Calculated properties

Calculations on Th₂SbN₂ [I4/mmm] with r²SCAN yield a field gradient Vzz (Th) of 24.3 ×10²¹ V/m², a field gradient's asymmetry (Th) of 0.00, a quadrupole coupling size (Th) of 1828 MHz, a highest NQR line (Th) of 548 MHz, a field gradient Vzz (Sb) of -36.3 ×10²¹ V/m² and a field gradient's asymmetry (Sb) of 0.00.
With r²SCAN, we obtain for Bi₂EuO₄I [P4/mmm] a field gradient Vzz (Bi) of -19.3 ×10²¹ V/m², a field gradient's asymmetry (Bi) of 0.00, a quadrupole coupling size (Bi) of 197 MHz, a highest NQR line (Bi) of 32.9 MHz, a field gradient Vzz (O) of 6.69 ×10²¹ V/m² and a field gradient's asymmetry (O) of 0.76.